Calculated properties

| compound | space group | theory | ΔH_f [eV atom⁻¹] |
|---|---|---|---|
| BaAu2AlSn | P4/nmm | r2SCAN | -0.66 |
| Ti4Ta2Nb2Mo | #2 | r2SCAN | -0.01 |